Task: estimate the DFT (r2SCAN) result for Lu5Si3/Si(100), with Bi segregated at the interface.
Answer: γ_int 0.98 J/m²

Task: estimate the DFT (r2SCAN) result for Mg5Pd2Zn5 in Immm.
Answer: avg. Bader vol. (Mg) 6.9 Å3, avg. Bader vol. (Pd) 28.3 Å3 and avg. Bader vol. (Zn) 23.2 Å3

Task: estimate the DFT (r2SCAN) result for VCr2Cu in P4/mmm.
Answer: computed energy band gap 0.0 eV

Task: estimate the r2SCAN+rVV10 result for amorphous Al75P25 oxide (remark: a learned potential made the glass).
Answer: amorphous limit of thermal conductivity (Cahill–Pohl) at 300 K 1.3 W m-1 K-1, high-temperature limit of the Cahill-Pohl minimum thermal conductivity 1.6 W m-1 K-1, longitudinal acoustic velocity 6.84 km/s and shear sound velocity 3.86 km/s

Q: What does hybrid DFT (HSE06) give for Cs2Th(NO3)6 in P2_1/c?
A: The computed direct band gap is 5.81 eV, the computed band gap including spin-orbit coupling is 5.80 eV and the computed smallest same-k valence-to-conduction gap with SOC is 5.80 eV.

Q: What does MACE-MPA-0 (machine-learned potential) give for CuInSnTe4 in Imma (remark: without LO-TO splitting)?
A: The top zone-centre optical mode is 153 cm-1.

Q: What does r2SCAN + spin-orbit coupling give for RbTl2PaSe4 in P2/m?
A: The r2SCAN gap with SOC is 0.45 eV.

Task: estimate the rev-vdW-DF2 result for In substituting for Zr in WZrSe3Te in P-3m1 (25% In).
Answer: density of states within about 0.4 eV of the Fermi energy 0.302 states/eV per atom

Q: What does DFT (r2SCAN) give for Mg17PtAl11 in Cm?
A: The total DOS at the Fermi energy calculated with SOC is 0.34 per eV per atom and the cohesive energy including spin-orbit coupling is 2.65 eV per atom.

Task: estimate the DFT (r2SCAN) result for Ga5P3Te3 in Cm.
Answer: net spin moment 0.0 Bohr magnetons per atom

Task: estimate the r2SCAN+rVV10 result for SiC(100) [F-43m] deposited on PbZrO3(001) [Pbam].
Answer: minimum interfacial distance 1.70 Å

Task: estimate the hybrid DFT (HSE06) result for HgAg4As2 in R-3m (remark: doubtful: it includes the strain energy of another functional's geometry).
Answer: ΔE_f 0.2 eV per atom

Task: estimate the r2SCAN+rVV10 result for C5H14Cl2N2O3Pt in P-1.
Answer: valence-band hole effective mass at an angle of 3° to c 4.7 m_e

Task: estimate the DFT (PBEsol) result for NaInSnTe4 in I-4.
Answer: ΔE_f -0.3 eV per atom

Q: What does DFT (r2SCAN) give for ScRu4Sn6 in I-42m?
A: The ρλ product along the least favorable axis is 40.9 ×10⁻¹⁶ Ω m².

Task: estimate the DFT (r2SCAN) result for TaNbSbO7F in Amm2.
Answer: ΔE_f -2.6 eV per atom

Q: What does r2SCAN+rVV10 give for the (10-1) face of Sn15CH64 in P1?
A: The specific surface energy is 0.1 J/m².

Task: estimate the r2SCAN+rVV10 shifted to the HSE06 gap result for Ba3PuSe7 in Imm2.
Answer: computed absorption onset relative to the band gap 0.32 eV, direct-transition absorption onset at α = 10 × 10⁴ cm⁻¹ 1.63 eV, coefficient of direct absorption for 589 nm light 9.8 per μm and theoretical maximum power conversion efficiency of a 0.5 μm thick solar cell from direct absorption 24.1 %

Task: estimate the r2SCAN+rVV10 with HSE06 band edges result for BaLaAgSe2S in Cmcm.
Answer: Fermi-level limit for hole doping measured upward from the top of the valence band -0.05 eV and depth of the n-type pinning level below E_C 0.62 eV

Q: What does DFT (r2SCAN) give for CuAu-I-type Ga2SbAs?
A: The isotropic average of the static dielectric tensor is 15.9, the average polar phonon energy is 32 meV and the mean phonon energy is 20 meV.

Task: estimate the DFT (r2SCAN) result for CdSiSb2 in I-42d (temperature: 300).
Answer: lattice thermal conductivity κ_L in the c direction at 300 K from the phonon BTE with the r2SCAN functional 5.79 W m-1 K-1

Task: estimate the DFT (r2SCAN) result for Mo3O7F2 in Amm2.
Answer: mean atomic volume 14 A^3/atom

Task: estimate the DFT (r2SCAN) result for CrRhPt in C2/m.
Answer: elastic constant C46 15.7 GPa

Task: estimate the DFT (r2SCAN) result for Na2Al2As3 in P2_1/c.
Answer: electron effective mass m_e* along the b direction 0.23 m_e, electron mass 4° off the a-axis 0.70 m_e and electron effective mass at 4° from the normal to the ab plane 1.8 m_e